According to r²SCAN+rVV10, MgAl2Se4 on WSi2N4 has a binding energy of 15.67 meV/Å², a spacing of 3.357 Å and an interface dipole of 0.07 eV.
At the r²SCAN+rVV10 level, LaOCl on MoSeTe shows a binding energy of 13.2 meV/Å², a spacing of 3.61 Å and an interface dipole of -0.0586 eV.
At the r²SCAN+rVV10 level, the 2D heterostructure Bi2Te3/BiTeCl (remark: unreliable, as it has next to no gap) shows a binding energy of 10.57 meV/Å² and a spacing of 3.438 Å.
According to r²SCAN+rVV10, Mo0.5W0.5Te2 on MoTe2 has a binding energy of 17.06 meV/Å², a spacing of 3.897 Å and an interface dipole of 0.019 eV.
According to r²SCAN+rVV10, CH on HfSe2 (remark: unreliable, as it has next to no gap) has a binding energy of 13.6 meV/Å², a spacing of 2.78 Å and an interface dipole of -0.223 eV.
According to r²SCAN+rVV10, the 2D heterostructure Bi2Te2Se/InSe has a binding energy of 12.7 meV/Å², a spacing of 3.54 Å and an interface dipole of -0.0400 eV.
According to r²SCAN+rVV10, the 2D heterostructure MgPSe3/MgAl2S4 has a binding energy of 11.8 meV/Å², a spacing of 3.56 Å and an interface dipole of 0.0401 eV.
At the r²SCAN+rVV10 level, the 2D heterostructure MoxW1−xSe2 (x = 0.25)/PtTeSe shows a binding energy of 16.09 meV/Å², a spacing of 3.444 Å and an interface dipole of -0.109 eV.
At the r²SCAN+rVV10 level, the 2D heterostructure PtTeS/Bi2Te2Se shows a binding energy of 15.43 meV/Å², a spacing of 3.341 Å and an interface dipole of 0.357 eV.
According to r²SCAN+rVV10, the 2D heterostructure CF/SbI3 has a binding energy of 10.4 meV/Å² and a spacing of 3.22 Å.
According to r²SCAN+rVV10, the 2D heterostructure MoS2/MoO3 (remark: unreliable, as it has next to no gap) has a binding energy of 11.41 meV/Å².
According to r²SCAN+rVV10, the 2D heterostructure HfS2/HfNI has a binding energy of 14.8 meV/Å², a spacing of 3.56 Å and an interface dipole of 0.0997 eV.
At the r²SCAN+rVV10 level, ZrS2 on Mo0.25W0.75S2 shows a binding energy of 15.9 meV/Å², a spacing of 3.31 Å and an interface dipole of 0.0702 eV.
According to r²SCAN+rVV10, the 2D heterostructure TeO2/BiOI has a binding energy of 12.68 meV/Å² and a spacing of 3.282 Å.
At the r²SCAN+rVV10 level, the 2D heterostructure MoxW1−xS2 (x = 0.25)/PtTeS shows a binding energy of 16.56 meV/Å², a spacing of 3.316 Å and an interface dipole of -0.135 eV.